Computed values

delafossite CuAlO2 (R-3m), gap: HSE06 by the Bethe-Salpeter equation (on r2SCAN's bands) -> Bethe-Salpeter binding energy Eb of the first singlet exciton 0.515 eV, energy of the first bright exciton relative to the lowest singlet exciton 0.000 meV, E(first non-dark singlet) − E(S1) 0.000 meV, total oscillator strength density of the lowest-lying bright exciton 13.42 per nm³, oscillator strength of the first bright exciton along its strongest polarization direction 20.1 per nm³, exciton singlet–triplet splitting 140.5 meV